Simulation summary

compound  theory  result
Ta2AlC(0001) (P63/mmc)/CaS(100) (Fm-3m)  r2SCAN+rVV10  minimum atom–atom distance between film and substrate 2.59 Å; interface dipole potential 3.02 eV
SiO2(100) (P41212)/SnO2(110) (P42/mnm), coincidence cell 2  r2SCAN+rVV10  minimum atom–atom distance between film and substrate 1.66 Å
P-6m2 ZrTe(11-20) on R-3m Sb2Te3(0001)  r2SCAN+rVV10  minimum atom–atom distance between film and substrate 2.85 Å; interface dipole potential -0.883 eV
Ta2C(01-11) (P-3m1)/AgGaTe2(103) (I-42d)  r2SCAN+rVV10  minimum atom–atom distance between film and substrate 2.30 Å; interface dipole potential 0.04 eV
LaPt2(100) (Fd-3m)/GeS(001) (Pnma)  r2SCAN+rVV10  minimum atom–atom distance between film and substrate 2.40 Å; interface dipole potential -1.08 eV
TaB2(0001) (P6/mmm)/PtS2(0001) (P-3m1)  r2SCAN+rVV10  minimum atom–atom distance between film and substrate 2.43 Å; interface dipole potential -0.58 eV
NbN(10-10) (P-6m2)/InSe(0001) (R3m)  r2SCAN+rVV10  minimum atom–atom distance between film and substrate 3.24 Å; interface dipole potential 0.03 eV
RbHoSe2(10-14) (R-3m)/Si2N2O(100) (Cmc21)  r2SCAN+rVV10  minimum atom–atom distance between film and substrate 2.09 Å
ZrSi2(010) (Cmcm)/MgO2H2(0001) (P-3m1)  r2SCAN+rVV10  minimum atom–atom distance between film and substrate 2.36 Å
PdGa(110) (P213)/GaP(110) (F-43m)  r2SCAN+rVV10  minimum atom–atom distance between film and substrate 2.31 Å; interface dipole potential -0.418 eV
ZrRh3(100) (Pm-3m)/SnSe2(0001) (P-3m1)  r2SCAN+rVV10  minimum atom–atom distance between film and substrate 2.32 Å; interface dipole potential -0.609 eV
P63/mmc Zr(0001) on I-4 Cu2ZnSnSe4(100)  r2SCAN+rVV10  minimum atom–atom distance between film and substrate 2.62 Å; interface dipole potential -0.588 eV
Imm2 Cu2SnTe3(101) on P-62m CaAgAs(10-10)  r2SCAN+rVV10  minimum atom–atom distance between film and substrate 2.36 Å; interface dipole potential 0.46 eV
C(110) (Fd-3m)/InN(10-10) (P63mc)  r2SCAN+rVV10  minimum atom–atom distance between film and substrate 1.49 Å
GeO2(10-11) (P3121)/HgCdO2(11-1) (C2/m)  r2SCAN+rVV10  minimum atom–atom distance between film and substrate 1.79 Å
Fm-3m NiSi2(110) on C2/c LuNbO4(010)  r2SCAN+rVV10  minimum atom–atom distance between film and substrate 1.87 Å; interface dipole potential 0.67 eV
Fe3Si(110) (Fm-3m)/ZnSnAs2(110) (I-42d)  r2SCAN+rVV10  minimum atom–atom distance between film and substrate 2.37 Å; interface dipole potential 0.36 eV
RuO2(100) (P42/mnm)/MgAs4(100) (P41212)  r2SCAN+rVV10  minimum atom–atom distance between film and substrate 1.82 Å; interface dipole potential 1.23 eV
SiO2(01-11) (P3221)/InP(110) (F-43m)  r2SCAN+rVV10  minimum atom–atom distance between film and substrate 1.68 Å
InP(100) (F-43m)/AlGaAs2(001) (P-4m2) [zincblende (100)], coincidence cell 4  r2SCAN+rVV10  d_min across the interface 2.37 Å
P63/mcm Ti5Si3(10-10) on Fm-3m PbTe(110)  r2SCAN+rVV10  minimum atom–atom distance between film and substrate 2.62 Å
TiSi(210) (Pnma)/ScAlN2(010) (Pmc21) [wurtzite (10-10)]  r2SCAN+rVV10  minimum atom–atom distance between film and substrate 1.84 Å; interface dipole potential 2.23 eV
La(0001) (P63/mmc)/Lu2SiO5(11-1) (C2/c), coincidence cell 2  r2SCAN+rVV10  minimum atom–atom distance between film and substrate 2.34 Å; interface dipole potential 1.35 eV
CsCuO(100) (Cmcm)/SiC(100) (F-43m)  r2SCAN+rVV10  minimum atom–atom distance between film and substrate 1.62 Å